Computed values

- Fr2KV3F12 in R-3: r2SCAN+U formation energy relative to the convex hull 0.0 meV per atom, mass density 4.62 g/cc, spin-orbit-corrected formation energy per atom -3.214 eV atom⁻¹
- LiBaSbS3 in Pbam: HSE06 calculated min. direct gap 2.84 eV, calculated E_g^SOC 2.75 eV
- Sb (0001) coating on V-terminated V3Si (111): r2SCAN+rVV10 reversible work per unit area to separate the interface into two free surfaces 2.50 J/m^2, work of adhesion W_ad (at most 2γ_metal) 0.60 J/m^2, wetting angle 0 °, interfacial distance 1.41 angstrom
- Sc2Zr4N3S3 in C2/c: r²SCAN V_zz at the Sc nucleus 0.39 ×10²¹ V/m², scandium electric field gradient (EFG) asymmetry parameter 0.41, unsigned quadrupole coupling constant (QCC) of Sc 2.07 MHz, maximum scandium nuclear quadrupole resonance (NQR) frequency 0.435 MHz
- Ti4BC3 in Cm: r²SCAN (remark: doubtful: the cell and its end members may not have kept one structure) alloy formation enthalpy from the Cmcm parent compounds TiB and TiC 375.4 meV per atom
- Mg2Zn3Se4Te in R3m, -2.4% uniaxial strain along [1-100]: SevenNet-l3i5 (machine-learned potential) lowest zone-center optical phonon frequency (negative if imaginary) 26.39 1/cm
- CaAgAsO4 in Cmcm: r²SCAN average vibrational frequency of the silver atoms 82 1/cm, average vibrational frequency of the calcium atoms 216 1/cm, average vibrational frequency of the arsenic atoms 323 1/cm, average vibrational frequency of the oxygen atoms 433 1/cm
- Bi3W2SbO12 in P1: r²SCAN C45 -0.5 GPa, C46 -2.5 GPa, C56 -2.6 GPa